## HfMo3Mn8 (P3m1)
r2SCAN results
energy above the hull (EAH): 73 meV atom⁻¹
cohesive energy per atom: 4.07 eV/atom
DOS at the Fermi level: 0.69 per eV per atom
bare linear specific-heat coefficient γ_b: 19.4 mJ/(mol K²)
ρ: 8.83 g/cm³
SOC-corrected formation energy: 0.023 eV/atom

## CsNiUS3 (Cmcm)
r2SCAN+rVV10 results
energy above the hull (EAH): 0.0 meV atom⁻¹
cohesive energy per atom: 4.97 eV/atom
DOS at the Fermi level: 0.27 per eV per atom
bare linear specific-heat coefficient γ_b: 3.78 mJ/(mol K²)
ρ: 5.80 g/cm³
SOC-corrected formation energy: -1.494 eV/atom

## monoclinic AgCrCl6 (C2/m)
r2SCAN+U+rVV10 results
energy above the hull (EAH): 79 meV atom⁻¹
DOS at the Fermi level: 0.40 per eV per atom
bare linear specific-heat coefficient γ_b: 7.52 mJ/(mol K²)
ρ: 3.37 g/cm³

## orthorhombic Ca3Fe2O7 (Cmc2_1)
r2SCAN+U results
energy above the hull (EAH): 0.0 meV atom⁻¹
DOS at the Fermi level: 0.10 per eV per atom
bare linear specific-heat coefficient γ_b: 2.8 mJ/(mol K²)
ρ: 4.16 g/cm³

## orthorhombic Ca3Rh3Zn8 (Immm)
r2SCAN results
energy above the hull (EAH): 70 meV atom⁻¹
cohesive energy per atom: 2.84 eV/atom
DOS at the Fermi level: 0.39 per eV per atom
bare linear specific-heat coefficient γ_b: 13.0 mJ/(mol K²)
ρ: 6.31 g/cm³

## Ca2Au3P (Pmm2)
r2SCAN results
energy above the hull (EAH): 65 meV atom⁻¹
cohesive energy per atom: 3.79 eV/atom
DOS at the Fermi level: 0.36 per eV per atom
bare linear specific-heat coefficient γ_b: 5.10 mJ/(mol K²)
ρ: 8.78 g/cm³
SOC-corrected formation energy: -0.835 eV/atom

## orthorhombic EuAu2In4 (Pnma)
r2SCAN results
energy above the hull (EAH): 0.0 meV atom⁻¹
cohesive energy per atom: 3.18 eV/atom
DOS at the Fermi level: 0.41 per eV per atom
bare linear specific-heat coefficient γ_b: 6.65 mJ/(mol K²)
ρ: 10.21 g/cm³
SOC-corrected formation energy: -0.540 eV/atom

## double perovskite La2CoIrO6
r2SCAN results
energy above the hull (EAH): 26 meV atom⁻¹
cohesive energy per atom: 6.08 eV/atom
DOS at the Fermi level: 0.20 per eV per atom
bare linear specific-heat coefficient γ_b: 4.8 mJ/(mol K²)
ρ: 8.34 g/cm³
SOC-corrected formation energy: -2.421 eV/atom